When C1 Ge3 Si8 (P3m1, No. 156) is calculated with r²SCAN, the lattice parameter along the a axis is 3.780 Å and the unit cell dimension c is 18.58 Å.